Simulation summary

Within PBEsol, a fluorine-on-oxygen substitution (F(O)) (site 1 of 3) in magnesium oxide (#72) (1 in 24) is found to have a substitutional energy of 1.2 eV.

A nickel-on-silver substitution (Ni(Ag)) in Pt-Ag-Cu compound PtAgCu2 (#123) (1 in 8) was studied in r2SCAN, where its substitutional energy equals 0.5 eV.

Within PBEsol, a zirconium-on-hafnium substitution (Zr(Hf)) in Hf-Fe-Ir compound Hf2FeIr (#225) (1 in 16) is found to have a substitutional energy of 0.2 eV.

Within PBEsol, N substituting for C in SnSi3CGe3 (Pmm2) (1 in 4) is found to have a substitutional energy of -1.7 eV.

Li substituting for In in wurtzite InP (P63mc) (1 in 18) was studied in PBEsol (remark: doubtful), where its substitutional energy equals 1.4 eV.

Within PBEsol, a bromine-on-sulfur substitution (Br(S)) in Sc4NS (#12) (1 in 6) is found to have a substitutional energy of 2.3 eV.

Bi substituting for Se (next to 3 Ti) in TiMoSe2Te2 (P3m1) (1 in 8) was studied in r2SCAN+rVV10, where its substitutional energy equals 2.6 eV.

An oxygen-on-nitrogen substitution (O(N)) (site 3 of 3) in VTi4C2N3 (#160) (1 in 12) was studied in r2SCAN, where its substitutional energy equals -2.1 eV.

Au substituting for Zn in AgZn2AlS4 (I-42m) (1 in 8) was studied in WC (remark: doubtful: it includes the strain energy of another functional's geometry), where its substitutional energy equals 2.6 eV.

A gallium-on-germanium substitution (Ga(Ge)) (site 4 of 9) in SnGe9Si2 (#8) (1 in 27) was studied in r2SCAN, where its substitutional energy equals 0.1 eV.

Within SOGGA, an indium-on-molybdenum substitution (In(Mo)) (site 1 of 2) in Mo2VSnS8 (molybdenum vanadium tin sulfide) (#156) (1 in 6) (remark: doubtful: it includes the strain energy of another functional's geometry) is found to have a substitutional energy of 4.4 eV.

A gold-on-antimony substitution (Au(Sb)) in chalcostibite copper antimony disulfide (1 in 8) was studied in r2SCAN (remark: doubtful), where its substitutional energy equals 1.2 eV.

Zr substituting for Ti in 1T-TiS2 (P-3m1) (1 in 9) was studied in r2SCAN+rVV10, where its substitutional energy equals -0.6 eV.

Within r2SCAN+D3(BJ), a chlorine-on-selenium substitution (Cl(Se)) (site 2 of 2) in Ba5SSe4 (#71) (1 in 20) is found to have a substitutional energy of 0.0 eV.

Within r2SCAN+D3(BJ), a tin-on-phosphorus substitution (Sn(P)) in ZnMgSi2P4 (#82) (1 in 16) is found to have a substitutional energy of 2.5 eV.

Mg substituting for Zn in WZn6 (Fm-3m) (1 in 24) was studied in r2SCAN, where its substitutional energy equals 0.3 eV.

A chromium-on-platinum substitution (Cr(Pt)) in fluorite-type Sn2Pt (#225) (1 in 8) was studied in revTPSS (remark: doubtful: it includes the strain energy of another functional's geometry), where its substitutional energy equals 1.9 eV.

Ge substituting for P (site 4 of 5) in In5GaP5As (P3m1) (1 in 20) was studied in r2SCAN, where its substitutional energy equals 1.6 eV.

A bromine-on-fluorine substitution (Br(F)) (site 6 of 6) in ZnAs2F12 (#2) (1 in 36) was studied in PBEsol+D3 (remark: doubtful: it includes the strain energy of another functional's geometry), where its substitutional energy equals 2.3 eV.

An aluminum-on-indium substitution (Al(In)) in Sc-Pd-In compound Sc3Pd2In3 (#189) (1 in 9) was studied in HSE06, where its substitutional energy equals 0.1 eV.

A tin-on-vanadium substitution (Sn(V)) in LiVSe2 (lithium vanadium selenide) (#160) (1 in 7) was studied in r2SCAN+rVV10 (remark: doubtful: it includes the strain energy of another functional's geometry), where its substitutional energy equals 1.4 eV.

A cobalt-on-silicon substitution (Co(Si)) in B20 nickel monosilicide (#198) (1 in 16) was studied in PBEsol, where its substitutional energy equals -1.1 eV.

A beryllium-on-iron substitution (Be(Fe)) in Fe3Ge (iron germanide) (#221) (1 in 24) was studied in MACE-MPA-0 (machine-learned potential), where its substitutional energy equals 0.0 eV.

A nitrogen-on-carbon substitution (N(C)) (site 3 of 3) in Hf4NbC5 (hafnium niobium carbide) (#166) (1 in 20) was studied in HSE06 (remark: doubtful: it includes the strain energy of another functional's geometry), where its substitutional energy equals -1.3 eV.

Within r2SCAN+D3(BJ), a sulfur-on-selenium substitution (S(Se)) (site 4 of 10) in Nb3Se5 (niobium selenide) (#1) (1 in 30) (remark: doubtful: it includes the strain energy of another functional's geometry) is found to have a substitutional energy of -0.5 eV.

A hafnium-on-titanium substitution (Hf(Ti)) (3-fold site) in Ti2WC2 (titanium tungsten carbide) (#160) (1 in 14) was studied in PBEsol, where its substitutional energy equals 0.2 eV.

Within PET-OMat-S (machine-learned potential), a gallium-on-indium substitution (Ga(In)) (8-fold site) in La-Zn-In compound La3Zn8In3 (#12) (1 in 6) is found to have a substitutional energy of -0.1 eV.

Fe substituting for Bi (9-fold site) in La7Bi3N2 (I4/mmm) (1 in 6) was studied in r2SCAN, where its substitutional energy equals 4.1 eV.

Within optB88-vdW, an antimony-on-iridium substitution (Sb(Ir)) in A15 IrV3 (1 in 8) (remark: doubtful: it includes the strain energy of another functional's geometry) is found to have a substitutional energy of 2.2 eV.

A scandium-on-aluminum substitution (Sc(Al)) (site 1 of 2) in D022 titanium trialuminide (1 in 27) was studied in optB88-vdW (remark: doubtful: it includes the strain energy of another functional's geometry), where its substitutional energy equals 0.4 eV.

Li substituting for Na in NaAlPb2O6 (R3) (1 in 4) was studied in r2SCAN, where its substitutional energy equals -0.5 eV.

Within r2SCAN, Sn substituting for Bi in CaCuBi (P4/nmm) (1 in 8) is found to have a substitutional energy of 0.1 eV.